Calculated properties

When Bi4Se4Br3Cl [#8] is calculated with rVV10, the volume of the unit cell (24 atoms) is 762.5 Å³ and the volume per atom is 31.77 Å³.
When CoNi8CuSn2 [P3m1] is calculated with MACE-MPA-0 (machine-learned potential), the volume of the conventional unit cell is 150.1 Å³ and the number of atoms in the cell is 12.
We ran r2SCAN meta-GGA on In2BP2As [I-4m2] and found that its unit cell volume is 254.2 Å³, its number of formula units Z is 2 and its volume per atom is 21.18 Å³.
When Pt10PbGeP2 [#139] is calculated with HSEsol, the unit cell volume (Z = 2) is 429.7 Å³.
We ran GGA-PBEsol on Mg2Zn4SbAs3 [#8] and found that its conventional cell volume is 396.0 Å³ and its number of atoms in the cell is 20.
When CsHg2MnCl8 [#2] is calculated with r2SCAN+U+rVV10, the conventional cell volume (Z = 1) is 336.6 Å³.
We ran r2SCAN meta-GGA on YPdAl [#62] and found that its volume of the conventional unit cell is 237.7 Å³ and its number of atoms in the cell is 12.
We ran PET-MAD (a learned potential that was trained on r2SCAN), at its own relaxed structure and not DFT's on CsCl-type ZrRu and found that its cell volume (2 atoms) is 34.98 Å³.